Calculated properties

Q: What does DFT-r2SCAN give for Rh3PdSi2 [Pmc21]?
A: The formation energy relative to the convex hull is 10 meV/atom, the atomisation energy per atom is 5.70 eV/atom, the DOS at E$_F$ is 0.57 per eV per atom, the unrenormalised electronic heat capacity coefficient is 8.04 mJ/(mol K²) and the mass per unit volume is 9.67 g/cm3.